Computed values

MgZn5S3Te3 in P3m1, -0.75% uniaxial strain along [11-20] | PBEsol | strain averaged over the two transverse directions: 0.225 %
Ti2Se3Te in P-6m2, -1.2% uniaxial strain along [0001] | r2SCAN+D3(BJ) | strain averaged over the two transverse directions: 0.138 %
beta-GaSe, +0.5% uniaxial strain along [0001] | HSE06+D3 | strain averaged over the two transverse directions: 0.018 %
CoPdAu2In in P3m1, +2% uniaxial strain along [0001] | r2SCAN | strain averaged over the two transverse directions: -0.790 %